Calculated properties

## La2Au3Ga in Pmm2
HSE06 results
remark: without LO-TO splitting
highest phonon wavenumber at q = 0 (without LO–TO splitting): 196 1/cm

## Ga₂CuAsS₂ in #119
r²SCAN results
remark: without LO-TO splitting
highest phonon wavenumber at q = 0 (without LO–TO splitting): 349 1/cm

## Zr₆SiAs₂ in #189
PET-OMAD-S (machine-learned potential) results
remark: without LO-TO splitting
highest phonon wavenumber at q = 0 (without LO–TO splitting): 427 1/cm

## Ag₄TeSe₅ in #87
r²SCAN results
remark: without LO-TO splitting
highest phonon wavenumber at q = 0 (without LO–TO splitting): 154 1/cm

## Fe₅Bi₄LaO₁₅ in #1
r²SCAN+U results
remark: without LO-TO splitting
highest phonon wavenumber at q = 0 (without LO–TO splitting): 668 1/cm

## AuNi₅ in #123
EAM (force field) results
remark: without LO-TO splitting
highest phonon wavenumber at q = 0 (without LO–TO splitting): 292 1/cm

## Hg₅Se₃Te₂ in #160
PBEsol results
remark: without LO-TO splitting
highest phonon wavenumber at q = 0 (without LO–TO splitting): 169 1/cm

## Ca3GeF2 in Cmcm
r²SCAN results
remark: without LO-TO splitting
highest phonon wavenumber at q = 0 (without LO–TO splitting): 450 1/cm

## TaSe₂H in #160, lattice fixed to that of TaS₂H
rVV10 results
remark: without LO-TO splitting
highest phonon wavenumber at q = 0 (without LO–TO splitting): 1375 1/cm

## In₂CuAgTe₄ in #121
N12 results
remark: without LO-TO splitting
highest phonon wavenumber at q = 0 (without LO–TO splitting): 171 1/cm

## BiAlO₃ in #12, +2% biaxial strain parallel to (001)
PBEsol results
remark: without LO-TO splitting
highest phonon wavenumber at q = 0 (without LO–TO splitting): 631 1/cm